Simulation summary

According to DFT (PBEsol), CaO12Pb2Sn2Sr3 (P1, triclinic) has an average high-frequency dielectric constant of 5.419 and a n∞ (orientational average) of 2.328.
According to r2SCAN meta-GGA, KHO (P21) has an average high-frequency dielectric constant of 2.366 and a n∞ (orientational average) of 1.538. Experimentally, KHO (P21/m) has a refractive index of 1.492 (at 589 nm, middle principal value).
According to r²SCAN+D3(BJ), Cd2S3SeZn2 (Cmm2, orthorhombic) (+3.6% uniaxial strain along [010], other dimensions held) has an average high-frequency dielectric constant of 5.792 and a n∞ (orientational average) of 2.407.